Simulation summary

## RaNiH₄ in No. 63
r2SCAN results
ΔE_hull: 26 meV per atom
cohesive energy: 2.91 eV/atom
N(EF): 0.03 per eV per atom
γ_bare: 0.48 mJ/(mol K²)
theoretical density: 6.49 g/cm3
E_form (SOC): -0.336 eV/atom

## Y₄Cr₂NbSbO₁₄ in No. 12, element: Y
a learned potential, harmonic, on a structure that the potential relaxed and DFT didn't results
ω_upper/ω_lower of the lowest phonon gap (MLIP, 1 if none): 1.02
zero-point energy from a machine-learned potential: 68.8 meV per atom
MLIP vibrational entropy S_vib at 298 K: 405 J/(mol K)
Y phonon band center (MLIP): 172 1/cm
√⟨u²⟩ per Cartesian direction for Y at T = 298 K (machine-learned force field): 0.077 Å